Simulation summary

DFT (r2SCAN) gives tetragonal SmGdV<sub>2</sub>O<sub>8</sub> [I-4m2, tetragonal] an electrons per atom (filled shells, V 3d) of 2.9, a band centre from the valence band top (filled shells, V 3d) of -2.93 eV, an electrons per atom (filled shells, O 2p) of 4.8 and a band centre from the valence band top (filled shells, O 2p) of -1.86 eV. DFT (r2SCAN) predicts that orthorhombic TlO(OH) [Pmn2<sub>1</sub>, orthorhombic] has an electron mass (along a) of 0.20 m_e, an electron mass (along b) of 0.21 m_e and an electron mass (along c) of 0.22 m_e.